tetragonal KInTe2 (space group I4/mcm) by r²SCAN+rVV10 -> theoretical EP at the smallest direct gap 0.00 eV